At the PBEsol+D3 level, monoclinic CdHg2Se3 (Cm) shows a unit-cell volume (Z = 4) of 673.5 Å³ and a volume per atom of 28.06 Å³.

According to BEEF-vdW, trigonal NiRu3Cu8 (P-3m1) has a unit-cell volume (12 atoms) of 152.3 Å³.

At the r2SCAN+rVV10 level, orthorhombic PrAgAsP (Pnma) shows a unit-cell volume of 336.8 Å³ and a number of formula units Z of 4.

At the PBE+D3(BJ) level, gamma-InSe shows a unit-cell volume (hexagonal axes, 12 atoms) of 351.8 Å³.

According to DFT-PBEsol, LiIn (Pm-3m) has a unit-cell volume of 37.00 Å³, a number of atoms in the cell of 2 and a volume per atom of 18.50 Å³.

At the SG4 level, tetragonal Rb2CsNbSe4 (I-42m) shows a unit-cell volume of 738.4 Å³ and a number of atoms in the cell of 16.

According to BEEF-vdW, monoclinic Nb4Pd3Pt9 (Cm) has a unit-cell volume (32 atoms) of 514.2 Å³ and a volume per atom of 16.07 Å³.

According to PET-OMAD-S (machine-learned potential), HfZr4CN4 (Imm2) has a unit-cell volume (20 atoms) of 237.8 Å³.